DFT results

When Sc2IrCuIn4 in Amm2 is calculated with r2SCAN, the unscreened Drude plasma energy is 3.54 eV, the smallest principal Drude plasma energy ħω_p is 2.78 eV, the position of the lowest plasmon resonance is 12.95 eV, the localised surface plasmon Q factor (−ε1/ε2) for 633 nm light is 0.04, the absorptance averaged over the solar spectrum in the opaque limit is 44 % and the fraction of daylight transmitted by a 10-nm-thick film is 26 %.
We ran r2SCAN on GaLaMgSc in #216 and found that its unscreened Drude plasma energy is 2.78 eV, its position of the lowest plasmon resonance is 12.36 eV, its localised surface plasmon Q factor (−ε1/ε2) for 633 nm light is 0.00, its absorptance averaged over the solar spectrum in the opaque limit is 43 %, its fraction of daylight transmitted by a 10-nm-thick film is 20 % and its mean imaginary dielectric constant ε₂ due to interband transitions at wavelengths of 800 to 2500 nm is 29.
When Al14Co3Y2 in #194 is calculated with r2SCAN, the unscreened Drude plasma energy is 2.36 eV, the smallest principal Drude plasma energy ħω_p is 1.79 eV, the position of the lowest plasmon resonance is 16.49 eV, the absorptance averaged over the solar spectrum in the opaque limit is 40 %, the fraction of daylight transmitted by a 10-nm-thick film is 16 % and the hyperbolic spectral bandwidth Δ(ħω) is 0.00 eV.
When zirconium monogermanide (ZrGe) in #63 is calculated with r2SCAN, the unscreened Drude plasma energy is 3.41 eV, the smallest principal Drude plasma energy ħω_p is 3.27 eV, the position of the lowest plasmon resonance is 17.83 eV, the absorptance averaged over the solar spectrum in the opaque limit is 46 %, the fraction of daylight transmitted by a 10-nm-thick film is 25 % and the hyperbolic spectral bandwidth Δ(ħω) is 0.00 eV.